compound  space group  case  method  remark  result
K₂S₂O₅  #11  -  r²SCAN  -  elastic constant (C46) 0.4 GPa
Sc₃AsSe₂  #166  -  r²SCAN  -  formation energy -1.78 eV/atom
Sr2Ir3As4  Fmmm  -  r²SCAN  -  formation energy -0.71 eV/atom
In2S  P31m  holes  r2SCAN + spin-orbit coupling  The undoped crystal's own electrons and holes change the coefficient by 10 μV/K or more up to 10²⁰ per cm³ at 300 K, up to 10²⁰ at 600 K and up to 10²¹ at 900 K, and the second set's often at heavier doping and lower temperature too. Those values hang on the overlap, and on giving electrons and holes the same relaxation time. r2SCAN can close a real gap. HSE06 gives these bands no gap  Seebeck coefficient at 300 K (doping 1e+18 per cm³) 53 μV/K; Seebeck coefficient at 300 K (doping 1e+19 per cm³) 53 μV/K; Seebeck coefficient at 300 K (doping 1e+20 per cm³) 54 μV/K; Seebeck coefficient at 300 K (doping 1e+21 per cm³) 29 μV/K
SrIr₂GaSi (100) surface  #129  terminated by SrIr₂GaSi over SrIr₂GaSi  r²SCAN  -  outer atoms move out from slab middle (Sr) 0.14 Å; outer atoms move out from slab middle (Ga) 0.06 Å; outer atoms move out from slab middle (Si) 0.01 Å
CsV₃F₉  #191  -  r2SCAN+U  -  formation energy -3.20 eV/atom
CaZnOSe  P63mc  at 300 K  r²SCAN  -  median free path (heat carriers) 23 nm; median speed (heat carriers) 2.5 km/s; median lifetime (heat carriers) 9.9 ps
Sr₀.₂Ba₁.₈CuO₃  #71  random solid solution  HSE06  -  calculated band gap 2.56 eV
NaLiPbGeS₄  #82  -  HSE06  -  density 4.109 g/cm³; mean distance to the nearest neighbour 2.418 Å; lattice constant a 6.829 Å; lattice constant c 7.593 Å; mean distance from Li to its 4 nearest neighbours 2.423 Å; mean distance from Na to its 4 nearest neighbours 2.713 Å
ZrRhSi  Pnma  (101) surface, ending in ZrSi over Zr  r²SCAN  -  work function 3.57 eV
TiTaSi  #129  -  PET-MAD-S 1.6 (machine-learned potential)  -  formation energy -0.60 eV/atom
Ni₄Zn₃  #148  -  r²SCAN  -  states at the Fermi level per eV per atom of its element (Ni 3d) 0.77; states at the Fermi level per eV per atom of its element (Zn 3d) 0.010
Rb3NpO4(OH)2·H2O  P21/c  (011) surface, ending in RbO over half a plane of H and H, from the bulk band edges  r²SCAN  -  surface electron affinity 3.15 eV
Mg₃Ag₄  #139  -  r²SCAN  -  states at the Fermi level per eV per atom of its element (Ag 4d) 0.027
ZnIn  #194  -  r²SCAN  -  quadrupole coupling size (In) 88.1 MHz; highest NQR line (In) 14.7 MHz
AuS  #12  spin polarisation off  r2SCAN+rVV10  -  volume 21.4 Å³/atom
Ti₆Pd₅Cu  #71  -  r²SCAN  -  plasma frequency 4.15 eV; rms Fermi velocity 3.54 ×10⁵ m/s; resistivity times mean free path 10.8 ×10⁻¹⁶ Ω m²; lowest plasma frequency 3.61 eV; highest plasma frequency 4.90 eV; resistivity times mean free path along best axis 8.31 ×10⁻¹⁶ Ω m²
Y₄GeP₃  #221  -  r²SCAN  -  electrons per atom (filled shells, Y 4d) 2.0; electrons per atom (filled shells, Ge 4s) 1.4; band centre from the Fermi level (filled shells, Ge 4s) -7.63 eV; electrons per atom (filled shells, Ge 4p) 3.0; band centre from the Fermi level (filled shells, Ge 4p) -1.13 eV; electrons per atom (filled shells, P 3p) 4.0
MgIn₂Ga  #123  -  r²SCAN  -  electrons per atom (filled shells, In 5s) 1.3; band centre from the Fermi level (filled shells, In 5s) -5.12 eV; electrons per atom (filled shells, In 5p) 2.1; band centre from the Fermi level (filled shells, In 5p) -3.67 eV; electrons per atom (filled shells, Ga 4s) 1.4; band centre from the Fermi level (filled shells, Ga 4s) -5.31 eV
V₂RhPd₈  #12  -  r²SCAN  -  electrons per atom (filled shells, V 3d) 3.7; band centre from the Fermi level (filled shells, V 3d) -2.09 eV; electrons per atom (filled shells, Rh 4d) 8.3; band centre from the Fermi level (filled shells, Rh 4d) -2.10 eV; electrons per atom (filled shells, Pd 4d) 9.3; band centre from the Fermi level (filled shells, Pd 4d) -3.12 eV
Gd₂Sn₂O₇(110) on top of InGaAs₂(100) [zincblende (110)]  -  -  r2SCAN+rVV10 with HSE06 band edges  4f levels left out  valence offset (film less substrate) -2.67 eV; conduction offset (film less substrate) 1.33 eV
Mg₆ZnGa₂  #71  -  r²SCAN  -  permittivity at 633 nm (ε1) 3.7; permittivity at 633 nm (ε2) 4.3
SrB₂O₄  #60  Ge replacing B (Ge_B), at the allowed chemical potentials that minimize its formation energy  r2SCAN with HSE06 band edges  further charges may be stable  formation energy with Fermi level in mid gap 1.87 eV
FrRb2Ag3P2  R-3m  -  r2SCAN + spin-orbit coupling  -  r2SCAN gap with the coupling 1.48 eV
Hg₅Re₂O₁₀  #14  -  r²SCAN  -  r2SCAN gap without the coupling 1.81 eV
GdMoB4  Pbam  -  r²SCAN  -  formation energy -0.64 eV/atom
NiFeAl₂S₅  #8  -  r2SCAN+rVV10  -  density 3.58 g/cm³; energy above competing phases 24 meV/atom; cohesive energy 4.54 eV/atom
AgRu(SO₄)₂ (10-1) surface  #12  terminated by O over 3 O, from the bulk band edges  r²SCAN  -  surface electron affinity 5.67 eV
Ca2Pt2Al3Sn  Cm  -  r²SCAN  -  shear modulus 46.4 GPa; Young's modulus 115 GPa; Poisson ratio 0.24; density 6.80 g/cm³; hydrostatic bulk modulus 67.5 GPa; universal anisotropy index 0.67
Rb₂GaAlO₄  #82  -  PBEsol  without LO-TO splitting  highest zone-center phonon 815 cm-1
Cu₂GeSiTe₄  #42  -  r2SCAN+rVV10  -  formation energy 0.00 eV/atom
Ti₂Co₂Sn  #65  -  r²SCAN  -  volume 15.5 Å³/atom